DFT results

1. Cs2PaPu2Se6 (space group C2/m): r2SCAN+rVV10 largest sphere-integrated spin magnetic moment 4.83 μ_B
2. La4FeGa3O12 (space group P-1): r2SCAN+U largest sphere-integrated spin magnetic moment 3.98 μ_B
3. ZrMn6Sn4Ge2 (space group P6/mmm): DFT-r2SCAN largest sphere-integrated spin magnetic moment 3.32 μ_B
4. CaVO3 (space group C2/c): r2SCAN+U largest sphere-integrated spin magnetic moment 0.75 μ_B, energy of the most stable non-altermagnetic spin configuration with respect to the most stable altermagnetic one -46 meV per magnetic atom
5. Cs4MnSbCl12 (space group P4/mmm): r2SCAN+U+rVV10 largest sphere-integrated spin magnetic moment 3.77 μ_B
6. Zr3CoGe2 (space group Pnma): DFT-r2SCAN largest sphere-integrated spin magnetic moment 0.86 μ_B, splitting between spin-up and spin-down bands averaged over the top 1 eV of filled states 0.023 eV, avg. spin splitting (CBM to CBM + 1 eV) 0.028 eV, maximum current spin polarization 8 %, energy of the most stable non-altermagnetic spin configuration with respect to the most stable altermagnetic one 0.4 meV per magnetic atom
7. Ti3NbGa2 (space group P-3m1): DFT-r2SCAN largest sphere-integrated spin magnetic moment 0.46 μ_B
8. LiAg3Mn2O6 (space group C2/m): r2SCAN+U largest sphere-integrated spin magnetic moment 2.69 μ_B
9. PuRh3B2 (space group P6/mmm): DFT-r2SCAN largest sphere-integrated spin magnetic moment 4.98 μ_B
10. UO(AsO4) (space group C2/c): r2SCAN+U largest sphere-integrated spin magnetic moment 0.89 μ_B, splitting between spin-up and spin-down bands averaged over the top 1 eV of filled states 0.005 eV, avg. spin splitting (CBM to CBM + 1 eV) 0.031 eV
11. chromium(II) orthosilicate (space group Fddd): r2SCAN+U largest sphere-integrated spin magnetic moment 2.99 μ_B, energy of the most stable non-altermagnetic spin configuration with respect to the most stable altermagnetic one -2.4 meV per magnetic atom
12. MnZnSb (space group P2_1/m): DFT-r2SCAN largest sphere-integrated spin magnetic moment 3.66 μ_B
13. Na2Cr2SnS6 (space group C2/m): DFT-r2SCAN largest sphere-integrated spin magnetic moment 2.76 μ_B
14. K(O2)F2 (space group C2/m): r2SCAN+rVV10 largest sphere-integrated spin magnetic moment 0.31 μ_B
15. Co2RuIr2 (space group C2/m): DFT-r2SCAN largest sphere-integrated spin magnetic moment 1.80 μ_B
16. SrZnF5 (space group C2/c): DFT-r2SCAN largest sphere-integrated spin magnetic moment 0.31 μ_B, energy of the most stable non-altermagnetic spin configuration with respect to the most stable altermagnetic one -9.5 meV per magnetic atom
17. VPdPt (space group Imm2): DFT-r2SCAN largest sphere-integrated spin magnetic moment 1.31 μ_B
18. MnPdPt2 (space group I4/mmm): DFT-r2SCAN largest sphere-integrated spin magnetic moment 4.07 μ_B
19. Co6(P3O10)(P2O7)2 (space group P2_1/m): r2SCAN+U largest sphere-integrated spin magnetic moment 2.77 μ_B, energy of the most stable non-altermagnetic spin configuration with respect to the most stable altermagnetic one -0.8 meV per magnetic atom
20. Ca2MnIr3Ga4 (space group P-4m2): DFT-r2SCAN largest sphere-integrated spin magnetic moment 3.80 μ_B